DFT results

Compound; Symmetry; Theory; Average of the 4 shortest interatomic distances from the As site [Å]
InGaAl4As4P2; Cm; r²SCAN; 2.474